First-principles data

We ran r²SCAN+rVV10 on C10H20O4 in P-1 and found that its energy above hull (E_hull) is 137 meV per atom, its cohesive energy is 4.33 eV per atom and its theoretical density is 1.31 g cm⁻³.
When NaAu3HfTe4 in P-43m is calculated with r²SCAN+rVV10, the energy above hull (E_hull) is 103 meV per atom, the cohesive energy is 3.70 eV per atom, the theoretical density is 7.91 g cm⁻³ and the ΔH_f (incl. SOC) is -0.440 eV per atom.